First-principles data

formula & space group & theory & field gradient Vzz (Zn) [×10²¹ V/m²] & field gradient's asymmetry (Zn) & quadrupole coupling size (Zn) [MHz] & highest NQR line (Zn) [MHz] \\
\hline
Na2ZnGe2S6 & Cc & DFT-r2SCAN & -0.88 & 0.75 & 2.59 & 0.714 \\